Calculated properties

- InPd$_{3}$Sr$_{3}$ in Cmcm: DFT-r2SCAN electrons per atom (filled shells, Pd 4d) 9.6, band centre from the Fermi level (filled shells, Pd 4d) -2.83 eV, electrons per atom (filled shells, In 5s) 1.5, band centre from the Fermi level (filled shells, In 5s) -5.61 eV, electrons per atom (filled shells, In 5p) 2.5, band centre from the Fermi level (filled shells, In 5p) -2.22 eV
- FeNi3S4 in P-43m, +2% biaxial strain in the (001) plane: DFT-r2SCAN magnetic moment 0.04 μB per atom
- Ag$_{2}$S$_{2}$Se$_{2}$SiZn in Fmm2, in the unit cell of Ag$_{2}$CdSiS$_{2}$Se$_{2}$: DFT-HSE06 lowest optical phonon at the zone centre (negative if imaginary) 47.52 cm⁻¹
- AgGaSe$_{4}$Zn$_{2}$ in I$\bar{4}$: DFT-r2SCAN bulk modulus 62 GPa
- NbS$_{8}$Ti$_{4}$ in R$\bar{3}$m: DFT-r2SCAN magnetic moment 0.03 μB per atom
- SbSe$_{2}$ in Cmc2$_{1}$: r2SCAN+rVV10 volume 26.7 Å³ per atom
- Rb2K2HgSb2 in R-3m: r2SCAN+rVV10 distance to the next valence band 0.00 eV
- BiCl$_{6}$KPd in P312: r2SCAN+rVV10 formation energy -1.26 eV per atom
- O$_{3}$RhSr$_{2}$ in Immm: DFT-r2SCAN formation energy -2.29 eV per atom
- MoS$_{2}$(0001) [R3m] covered by AgAlO$_{2}$(10$\bar{1}$0) [P6$_{3}$/mmc]: r2SCAN+rVV10 with HSE06 band edges valence offset (film less substrate) -0.76 eV, conduction offset (film less substrate) 0.71 eV
- La3Co4Ni2 in C2/m: DFT-r2SCAN log moment slope with log volume 1.01, hydrostatic bulk modulus 84.1 GPa
- O$_{12}$Se$_{2}$TlV$_{3}$ in P6$_{3}$: DFT-r2SCAN calculated gap slope with log volume 0.64 eV, calculated least direct gap slope with log volume 0.62 eV
- Ba$_{2}$F$_{8}$Si in C2/m: DFT-HSE06 calculated band gap 8.46 eV
- La$_{2}$Rb$_{3}$S$_{6}$Y in C2/m: DFT-HSE06 calculated band gap 3.40 eV
- Y8ZnSe4S3 in R-3m: DFT-HSE06 calculated band gap 0.00 eV
- cubic zirconium(IV) nitride: DFT-r2SCAN electron Frohlich coupling 0.577, electron polaron binding 44 meV, electron polaron mass 0.46 m_e, hole Frohlich coupling 0.768, hole polaron binding 58 meV, hole polaron mass 0.93 m_e